DFT (LDA) run on Hg4Se3Te (space group Cm) (remark: doubtful: it includes the strain energy of another functional's geometry) finished: enthalpy of formation = -0.16 eV atom⁻¹